CoRu7 (P-6m2); r²SCAN; volume of the unit cell (Z = 1): 105.4 Å³